First-principles data

- Ti3Mn2Rh [P4/mmm]: r2SCAN meta-GGA Curie temperature T_C 460 K, MFA critical temperature T_c 574 K, Weiss temperature θ_W 574 K
- La6ZrO12 [R-3]: r2SCAN meta-GGA Curie temperature T_C 180 K, MFA critical temperature T_c 310 K, Weiss temperature θ_W 310 K, width of the magnon spectrum 1040 meV
- Li2MgIrO4 [P2/m]: r2SCAN meta-GGA Curie temperature T_C 81 K, MFA critical temperature T_c 163 K, Weiss temperature θ_W 163 K, width of the magnon spectrum 198 meV
- Eu2Cl5 [C2/c]: r²SCAN+U Curie temperature T_C 7.2 K, MFA critical temperature T_c 10 K, Weiss temperature θ_W 10 K, width of the magnon spectrum 1.3 meV
- CsTiSnCl6 [C2]: r²SCAN+U+rVV10 Curie temperature T_C 0.74 K, MFA critical temperature T_c 1.2 K, Weiss temperature θ_W 1.2 K, width of the magnon spectrum 1.4 meV, spin-wave stiffness constant D 3.3 meV Å², exchange stiffness A 0.00 pJ/m
- Rb2CuBrCl3 [Aea2]: r²SCAN+U+rVV10 Curie temperature T_C 19 K, MFA critical temperature T_c 44 K, Weiss temperature θ_W 44 K, width of the magnon spectrum 46 meV
- SrY12Co6 [Im-3]: r2SCAN meta-GGA Curie temperature T_C 188 K, MFA critical temperature T_c 349 K, Weiss temperature θ_W 349 K
- Hf2TaFe [P4/mmm]: r2SCAN meta-GGA Curie temperature T_C 314 K, MFA critical temperature T_c 428 K, Weiss temperature θ_W 428 K
- ScV2O6 [Cm]: r²SCAN+U Curie temperature T_C 4.7 K, MFA critical temperature T_c 14 K, Weiss temperature θ_W 14 K, width of the magnon spectrum 13 meV
- Na5Fe3F14 [P21/c]: r²SCAN+U Curie temperature T_C 87 K, MFA critical temperature T_c 207 K, Weiss temperature θ_W -195 K, width of the magnon spectrum 30 meV, spin-wave stiffness constant D 75 meV Å², exchange stiffness A 0.54 pJ/m [measured: Na5Fe3F14 (α): Curie temperature = 76 K (single crystal); Na5Fe3F14 (γ, P42212): Curie-Weiss temperature = -95 K (powder)]
- Ni3VSe2S2 [Cmm2]: r2SCAN meta-GGA Curie temperature T_C 233 K, MFA critical temperature T_c 440 K, Weiss temperature θ_W 440 K, width of the magnon spectrum 444 meV
- SrRhF6 [R-3]: r2SCAN meta-GGA Curie temperature T_C 1.6 K, MFA critical temperature T_c 2.0 K, Weiss temperature θ_W 2.0 K, width of the magnon spectrum 1.9 meV, spin-wave stiffness constant D 5.1 meV Å², exchange stiffness A 0.02 pJ/m